First-principles data

| Compound | Symmetry | Functional | Modulus of rigidity [GPa] | Young's modulus E [GPa] |
|---|---|---|---|---|
| Bi5Fe2O12 | C2/m, No. 12 | r2SCAN+U | 47 | 126 |